Computed values

[r2SCAN] interfacial N_Si in the rough model of SiO2 on Si(001), 1.69×10¹⁴ per cm² (remark: another sort of site lies lower; energies inside the oxide are probably several eV too high; a lone dopant may differ; an idealized interface; this method failed its lab check): ΔE(X_O, interface) vs. main interface site = 0.02 eV, substitutional impurity energy on the silicon site in the bulk region of SiO2, referenced to the principal interface site = 13.78 eV, substitutional impurity energy on the oxygen site in the bulk region of SiO2, referenced to the principal interface site = 0.97 eV